First-principles data

triclinic AuPSe4 (P-1, #2)
functional: r²SCAN+D3(BJ)
cell volume V (12 atoms): 343.7 Å³

cubic perovskite PbZrO3
functional: PBEsol
cell volume (Z = 1): 70.69 Å³

Ni2(AsO4)F (I41/amd)
functional: PBE+U
volume of the unit cell (32 atoms): 401.0 Å³

orthorhombic Au2SnBi (Pmma, #51)
functional: PBEsol
unit cell volume: 191.4 Å³
number of atoms in the cell: 8

Y3AlN4 (P-43m)
functional: PBEsol
unit-cell volume: 126.0 Å³
number of atoms in the cell: 8

monoclinic InGaAl2O6 (Cm, #8)
functional: MACE-MPA-0 (machine-learned potential)
cell volume V: 223.4 Å³
number of atoms in the cell: 20

InB5N5Sb (P3m1)
functional: optB88-vdW
cell volume V: 112.9 Å³
number of atoms in the cell: 12
volume per atom: 9.412 Å³

orthorhombic CoPdNi2 (Pmm2, #25)
functional: PET-OMat-S (machine-learned potential)
volume of the conventional unit cell: 48.41 Å³
number of atoms in the cell: 4

trigonal InGaAl2P4 (P3m1, #156)
functional: r²SCAN+D3(BJ)
unit cell volume: 171.1 Å³
number of formula units Z: 1
volume per atom: 21.38 Å³

Li2Au3F6 (C2/m)
functional: optB88-vdW
remark: doubtful: it relaxed to a cell whose proportions differ from the given one's by over 8%
unit-cell volume: 286.9 Å³
number of atoms in the cell: 22

tetragonal Sc4PS4 (I4/m, #87)
functional: MACE-MPA-0 (machine-learned potential)
unit-cell volume: 354.6 Å³
number of formula units Z: 2

monoclinic Sr2RhCd (P21/m, #11)
functional: r²SCAN
cell volume: 240.1 Å³
number of atoms in the cell: 8